{"compound": "hexagonal caesium nickel fluoride", "method": "r²SCAN+U+rVV10", "density ρ [g/cc]": 4.86, "decomposition energy (negative if stable) [meV/atom]": 17}
{"compound": "BiPdSr", "space_group": "P6_3/mmc", "method": "DFT (r2SCAN)", "density ρ [g/cc]": 7.72, "decomposition energy (negative if stable) [meV/atom]": 24, "cohesive energy per atom [eV atom⁻¹]": 3.53, "DOS at E_F [per eV per atom]": 0.89}